| Formula | Space group | Method | Result |
|---|---|---|---|
| Ca(OH)I | C2/m | r2SCAN+rVV10 | electron effective mass at 7° from the c axis 0.35 m_0; effective electron mass m*_e (⊥ to that direction) 0.32 m_0 |
| K2MoF6 | P-3m1 | r2SCAN+U | m_n* parallel to the (001) plane 13 m_0; m_e* along c 7.3 m_0 |
| C16H18Cu3N2O18P4 | P-1 | r2SCAN+rVV10 | effective electron mass at 4° to the [110] direction 29 m_0 |
| TiP2Se6 | R3 | r2SCAN+rVV10 | m_n* parallel to the (001) plane 2.6 m_0; m_e* along c 3.8 m_0 |
| CuAl2Br8 | C2/m | r2SCAN+rVV10 | effective mass of electrons along the crystallographic b axis 25 m_0 |
| LiHI | Immm | r2SCAN+rVV10 | electron effective mass along a 0.47 m_0; effective mass of electrons along the crystallographic b axis 0.48 m_0; m_e* along c 1.6 m_0 |
| Ca2CrNbO6 | I4/m | r2SCAN+U | m_n* parallel to the (001) plane 0.48 m_0 |
| C14H9Cl3N2OS | P-1 | r2SCAN+rVV10 | electron effective mass in a direction tilted 12 degrees from the a axis 7.0 m_0; conduction-band effective mass 16° off the ac-plane normal 36 m_0 |
| Cd2Ge7O16 | P-4b2 | r²SCAN | m_n* parallel to the (001) plane 0.30 m_0; m_e* along c 0.32 m_0 |
| Na4InRh3O8 | R-3m | r²SCAN | m_n* parallel to the (001) plane 0.95 m_0; m_e* along c 1.1 m_0 |
| C10H10N2O6 | P2_1/c | r2SCAN+rVV10 | effective mass of electrons along the crystallographic b axis 12 m_0; electron effective mass m_e* at 7° from the (001) normal 15 m_0; electron effective mass in a direction tilted 7 degrees from the a axis 40 m_0 |
| BaThV2O8 | P-3m1 | r²SCAN | m_n* parallel to the (001) plane 1.9 m_0; m_e* along c 6.3 m_0 |
| C24H12Cl4O8S8 | C2/m | r2SCAN+rVV10 | electron effective mass in a direction tilted 6 degrees from the a axis 1.4 m_0; effective mass of electrons along the crystallographic b axis 1.6 m_0; electron effective mass m_e* at 6° from the (001) normal 7.1 m_0 |
| Gd5O4(TeO3)2Cl3 | C2/m | r²SCAN | effective mass of electrons along the crystallographic b axis 0.62 m_0; electron effective mass at 4° from the c axis 5.1 m_0 |
| KMnSb | P4/nmm | r2SCAN+rVV10 | m_n* parallel to the (001) plane 1.4 m_0; m_e* along c 1.3 m_0 |
| ScSeAt | Pmmn | r2SCAN+rVV10 | effective mass of electrons along the crystallographic b axis 1.3 m_0; electron effective mass along a 1.4 m_0; m_e* along c 5.4 m_0 |
| Ba4(HF2)(PF6)3F4 | P-1 | r²SCAN | effective electron mass at 9° to the [1−11] direction 0.57 m_0; effective electron mass at 13° to the [110] direction 0.67 m_0; m_n* at 29° to the bc-plane normal 0.70 m_0 |
| Li2PbSnCl8 | P-1 | r2SCAN+rVV10 | conduction-band effective mass 27° off the ac-plane normal 2.0 m_0; effective electron mass at 13° to the [10−1] direction 3.5 m_0; effective electron mass at 17° to the [111] direction 36 m_0 |
| KLiI2 | Cmcm | r2SCAN+rVV10 | electron effective mass along a 0.33 m_0; effective mass of electrons along the crystallographic b axis 0.35 m_0; m_e* along c 0.35 m_0 |
| NaCuCl2 | Pnma | r²SCAN | m_e* along c 0.48 m_0; electron effective mass along a 0.58 m_0; effective mass of electrons along the crystallographic b axis 0.74 m_0 |
| Ta4Ni5Sn5 | I-4 | r²SCAN | m_n* parallel to the (001) plane 0.67 m_0; m_e* along c 0.79 m_0 |
| Rb2ReBr2Cl4 | I4/mmm | r2SCAN+rVV10 | m_n* parallel to the (001) plane 1.8 m_0; m_e* along c 47 m_0 |
| Ba2Mg2P3 | C2/m | r2SCAN+rVV10 | effective mass of electrons along the crystallographic b axis 0.28 m_0; m_n* at 7° to the bc-plane normal 1.1 m_0; electron effective mass at 7° from the c axis 3.0 m_0 |
| KLiMnI4 | I-4 | r2SCAN+U+rVV10 | m_n* parallel to the (001) plane 1.7 m_0; m_e* along c 3.4 m_0 |